Calculated properties

r²SCAN+rVV10 gives L12 PdCu3 a unit cell volume (Z = 1) of 48.86 Å³.

GGA-PBEsol predicts that Ti4MoGeSi2 (Cmcm) has a cell volume V (32 atoms) of 468.7 Å³.

r²SCAN predicts that NaNO (P-1) has a unit cell volume (6 atoms) of 69.42 Å³.

LDA gives strontium nitride (P-3m1) a volume of the unit cell (5 atoms) of 117.5 Å³.

r²SCAN gives BeZnCuGaS4 (I-4) a conventional cell volume of 284.3 Å³ and a number of atoms in the cell of 16.

MACE-MPA-0 (machine-learned potential) gives ScAuGe (P6_3mc) a unit cell volume of 113.2 Å³, a number of formula units Z of 2 and a volume per atom of 18.86 Å³.

r²SCAN predicts that Zr6SnO2F22 (P6_3mc) has a unit-cell volume of 737.8 Å³ and a number of atoms in the cell of 62.

r²SCAN gives CeNpS3 (Pnma) a cell volume V of 476.2 Å³ and a number of formula units Z of 4.

HSE06 gives CuPt2S4 (P2/m) a cell volume (Z = 2) of 252.0 Å³.

r²SCAN+rVV10 predicts that La2ScInO6 (C2/m) has a unit-cell volume (20 atoms) of 271.5 Å³.

GGA-PBEsol predicts that beta-molybdenum disilicide has a unit cell volume of 119.2 Å³ and a number of formula units Z of 3.

r²SCAN+rVV10 gives LaCuSe2 (P2_1/c) a unit cell volume of 375.7 Å³ and a number of atoms in the cell of 16.

mBEEF predicts that niobium digermanide (I4/mmm) has a unit cell volume (6 atoms) of 95.30 Å³.

r²SCAN predicts that Ba3Au (R-3m) has a cell volume (hexagonal axes, Z = 3) of 661.3 Å³.

r²SCAN predicts that SrScRhS4 (P2_1/c) has a cell volume V of 1117 Å³ and a number of formula units Z of 8.

PET-OMat-S (machine-learned potential) gives lead sulfite (P2_1/m) a unit-cell volume of 154.1 Å³ and a number of atoms in the cell of 10.

HSE06 predicts that Zr4Au4AlGa3 (P-43m) has a unit cell volume of 245.8 Å³ and a number of atoms in the cell of 12.

PBE+D3(BJ) gives As4P3Cl3 (Pc) a volume of the conventional unit cell (20 atoms) of 476.0 Å³ and a volume per atom of 23.80 Å³.

GGA-PBEsol gives A15 V3Sn a conventional cell volume of 117.5 Å³ and a number of formula units Z of 2.

r²SCAN predicts that Li3Al2H8(BH4) (P2_1/c) has a unit cell volume (72 atoms) of 719.3 Å³.

MACE-MPA-0 (machine-learned potential) gives Zn4SiGe3N8 (P1) a unit cell volume of 184.6 Å³ and a number of formula units Z of 1.

rVV10 predicts that Zr2VSe6 (R-3) has a volume of the unit cell (hexagonal axes, 27 atoms) of 654.4 Å³ and a volume per atom of 24.24 Å³.

vdW-DF3-opt2 gives A15 Ta3Sn a unit cell volume (8 atoms) of 147.4 Å³ and a volume per atom of 18.42 Å³.

LAK predicts that trinickel boride (Pnma) has a unit cell volume of 153.0 Å³ and a number of atoms in the cell of 16.